Computed values

Within r2SCAN, full-Heusler Ru2TiGa is found to have a volume of the unit cell (16 atoms) of 222.6 Å³ and a volume per atom of 13.91 Å³.

Within PBEsol, tetragonal ordered Sr0.5Ca0.5SnN2 in P4mm is found to have a cell volume V (8 atoms) of 128.3 Å³.

Within EAM (force field), auricupride (AuCu3) is found to have a cell volume V of 52.74 Å³, a number of formula units Z of 1 and a volume per atom of 13.18 Å³.

scheelite scandium orthovanadate was studied in PBEsol, where its conventional cell volume equals 246.8 Å³ and its number of formula units Z equals 4.

monoclinic strontium orthoplumbate (Sr2PbO4) in P21/m was studied in revPBE0, where its volume of the unit cell (14 atoms) equals 270.5 Å³ and its volume per atom equals 19.32 Å³.

Within CHGNet 0.3.0 (machine-learned potential), UBi2O6 in P-3m1 is found to have a unit cell volume (Z = 1) of 129.2 Å³.

monoclinic zirconium trisulphide (ZrS3) in P21/m was studied in r2SCAN+rVV10, where its conventional cell volume equals 167.3 Å³ and its number of atoms in the cell equals 8.

Within LDA, orthorhombic hydrogen arsenide (AsH3) in Ama2 (remark: doubtful: it relaxed to a cell whose proportions differ from the given one's by over 8%) is found to have a volume of the unit cell (16 atoms) of 202.0 Å³.

Within SevenNet-l3i5 (machine-learned potential), orthorhombic FeCoNi2B2 in Fmm2 is found to have a cell volume of 212.1 Å³ and a number of formula units Z of 4.

cubic barium metatitanate in Pm-3m was studied in PBE, where its unit-cell volume equals 65.04 Å³ and its number of formula units Z equals 1.

calcite-type iron(III) borate in R-3c was studied in PBEsol (remark: not the ground state), where its cell volume (hexagonal axes, Z = 6) equals 267.4 Å³.

tetragonal Ti4ZrV3Ge4 in I-42m was studied in PBEsol, where its unit cell volume (Z = 2) equals 371.1 Å³.

NaAlSiO4 in C2 was studied in r2SCAN, where its unit cell volume (42 atoms) equals 557.7 Å³.

Na4Pu3HfS8 in R-3m was studied in r2SCAN, where its volume of the unit cell (hexagonal axes) equals 1099 Å³, its number of formula units Z equals 3 and its volume per atom equals 22.89 Å³.

Within PBE, trigonal Ag7In3 in P3m1 (remark: doubtful: the k-mesh, or the interpolation on it, may be too coarse) is found to have a unit cell volume of 203.0 Å³ and a number of atoms in the cell of 10.

Within r2SCAN, tetragonal Re2NiIr2 in I4/mmm is found to have a unit cell volume (Z = 2) of 138.1 Å³.